First-principles data

## Cs2Sr3Br8 (C2/m)
r²SCAN+rVV10 results
electron effective mass: 0.43 electron masses

## tetragonal NbZrO4 (I41md, #109), (1 1 0)-oriented surface, 2 O termination above ZrNb
DFT (r2SCAN) results
outer atoms move out from slab middle (O): 0.07 Å

## orthorhombic AuPd4La2Sb3 (C222, #21)
DFT (r2SCAN) results
density of states within about 0.4 eV of the Fermi level: 0.416 states/eV per atom

## orthorhombic ZnAg2Ba2O2Se2 (Cmce, #64), holes
HSE06+SOC results
Seebeck coefficient at 600 K (doping 1e+18 per cm³): 595 μV/K
Seebeck coefficient at 600 K (doping 1e+19 per cm³): 398 μV/K
Seebeck coefficient at 600 K (doping 1e+20 per cm³): 212 μV/K
Seebeck coefficient at 600 K (doping 1e+21 per cm³): 86 μV/K

## SrPt2Ga (R-3m)
DFT (r2SCAN) results
states at the Fermi level: 0.38 per eV per atom

## tetragonal W2YNaO8 (I-4, #82)
DFT (PBEsol) results
bulk modulus: 82 GPa

## Al4SbAs3 (P-43m), Mn on Al's site
r²SCAN+rVV10 with HSE06 band edges results
transition level above valence band (0/-1): 0.62 eV
transition level below conduction band (0/-1): 0.74 eV

## monoclinic Sn2Zn2SbP3 (C2, #5)
r²SCAN+rVV10 results
energy above hull: 32 meV/atom
cohesive energy: 3.15 eV/atom
density: 4.98 g/cm³
formation energy with spin-orbit coupling: -0.187 eV/atom

## triclinic KHSeO3 (P-1, #2), holes
HSE06+SOC results
Seebeck coefficient at 300 K (doping 1e+18 per cm³): 712 μV/K
Seebeck coefficient at 300 K (doping 1e+19 per cm³): 514 μV/K
Seebeck coefficient at 300 K (doping 1e+20 per cm³): 316 μV/K
Seebeck coefficient at 300 K (doping 1e+21 per cm³): 124 μV/K

## hexagonal Nb2Ba4O9 (P63/m, #176)
DFT (r2SCAN) results
hole mass (in the ab plane): 6.2 m_e
hole mass (along c): 7.6 m_e

## Nb2Rh9Zn (P4/mmm)
DFT (r2SCAN) results
mean Bader basin volume (Nb): 11.7 Å³
mean Bader basin volume (Rh): 15.2 Å³
mean Bader basin volume (Zn): 10.7 Å³

## hexagonal Al3Fe2RhTa3 (P-62m, #189), lattice fixed to that of Hf3RhFe2Al3
r²SCAN+rVV10 results
magnetic moment: 0.22 μB per atom